First-principles data

| formula | symmetry | theory | volume of the unit cell [Å³] | number of formula units Z |
|---|---|---|---|---|
| hexagonal LiSb3Zr5 | No. 193 | DFT (PBE) | 379.6 | 2 |